Calculated properties

Hf₄ZrCoBi₉ (space group P4/n) was studied in DFT-PBE, where its magnetic moment equals 0.00 μB per formula unit. Pb₂LaF₇ (space group R3̄m) was studied in r²SCAN+rVV10, where its magnetic moment equals 0.00 μB per formula unit. Within DFT-r2SCAN, Hf5Co4Ge (space group P4/mmm) (remark: doubtful; another spin order may be lower) is found to have a magnetic moment of 3.89 μB per formula unit. antiperovskite La₃SnN was studied in r²SCAN+rVV10, where its magnetic moment equals 0.00 μB per formula unit. Ni₃GaTe₂ (space group P6₃/mmc) was studied in DFT-r2SCAN, where its magnetic moment equals 0.00 μB per formula unit. Within DFT-r2SCAN, Sc₃ThZrCN₄ (space group P2₁/m) is found to have a magnetic moment of 0.00 μB per formula unit. Li₂Ti₄N₅ (space group P3̄m1) was studied in DFT-r2SCAN, where its magnetic moment equals 0.00 μB per formula unit. AgV4Te8 (space group R-3m) was studied in r²SCAN+rVV10, where its magnetic moment equals 0.00 μB per formula unit. Within DFT-r2SCAN, CrZnSbTe (space group P3m1) (remark: the magnetic order is undecided) is found to have a magnetic moment of 3.15 μB per formula unit. Within DFT-r2SCAN, LiZnSbO₄ (space group C2/m) is found to have a magnetic moment of 0.00 μB per formula unit. FeIn₃₁Sn₁₆Se₁₆ (space group P2) was studied in r²SCAN+rVV10, where its magnetic moment equals 3.00 μB per formula unit. Within DFT-PBEsol, cubic spinel Mn₃O₄ (space group Fd3̄m) (remark: another spin order may be lower) is found to have a magnetic moment of 2.88 μB per formula unit. Ag₂Zn₂GeSiTe₆ (space group P1) was studied in DFT-r2SCAN, where its magnetic moment equals 0.00 μB per formula unit. Within r²SCAN+U, Sr11LaFe6Mo6O36 (space group P1) is found to have a magnetic moment of 23.00 μB per formula unit. Within DFT-HSE06, HfIrCoIn (space group Imm2) (remark: another spin order may be lower) is found to have a magnetic moment of 1.02 μB per formula unit. Within DFT-r2SCAN, RuFe₂Co₃ (space group P4/mmm) (remark: another spin order may be lower) is found to have a magnetic moment of 12.7 μB per formula unit.